Ca2InIrO6 [P21/c]; HSE06; sizes of the largest moments within atomic spheres (Ir): 0.91 μB; sizes of the largest moments within atomic spheres (O): 0.18 μB
CuMg6ZnO8 [P4/mmm]; HSE06; sizes of the largest moments within atomic spheres (Cu): 0.78 μB
Mg2PtIrO8 [Cmmm]; HSE06; sizes of the largest moments within atomic spheres (O): 0.33 μB; sizes of the largest moments within atomic spheres (Pt): 0.16 μB
Rb2WBr2F4 [I4/mmm]; HSE06; sizes of the largest moments within atomic spheres (W): 0.87 μB
CaMnF6 [C2/m]; HSE06; sizes of the largest moments within atomic spheres (Mn): 2.52 μB
Ag2ZnF5 [Cc]; HSE06; sizes of the largest moments within atomic spheres (Ag): 0.36 μB; sizes of the largest moments within atomic spheres (F): 0.16 μB
Zn2Mn(PO4)2 [P-1]; HSE06; sizes of the largest moments within atomic spheres (Mn): 4.17 μB
Tl2BaNbBr8 [P2/m]; HSE06; sizes of the largest moments within atomic spheres (Nb): 0.70 μB
C4H8CrO5 [C2/c]; HSE06; sizes of the largest moments within atomic spheres (Cr): 2.92 μB
ZnCo3Fe8O16 [P-4m2]; HSE06; sizes of the largest moments within atomic spheres (Fe): 4.05 μB; sizes of the largest moments within atomic spheres (Co): 2.46 μB; sizes of the largest moments within atomic spheres (O): 0.30 μB
Ba2OsOF6 [Cc]; HSE06; sizes of the largest moments within atomic spheres (Os): 0.70 μB
HfNb3S6 [P6322]; HSE06; sizes of the largest moments within atomic spheres (Hf): 0.33 μB; sizes of the largest moments within atomic spheres (Nb): 0.11 μB
K2ClF6 [C2/m]; HSE06; sizes of the largest moments within atomic spheres (F): 0.28 μB; sizes of the largest moments within atomic spheres (Cl): 0.24 μB
Tl2NiHfO6 [R3]; HSE06; sizes of the largest moments within atomic spheres (Ni): 1.73 μB
Sr2CrTaO6 [I4/m]; HSE06; sizes of the largest moments within atomic spheres (Cr): 2.42 μB
Na2CeYO4 [P2/m]; HSE06; sizes of the largest moments within atomic spheres (Ce): 0.92 μB